Simulation summary

crystal	space group	method	bulk modulus [GPa]
tetragonal BiTlMg	P4/nmm	r2SCAN+rVV10	31
tetragonal Rh$_{8}$Y	I4/mmm	PBE	195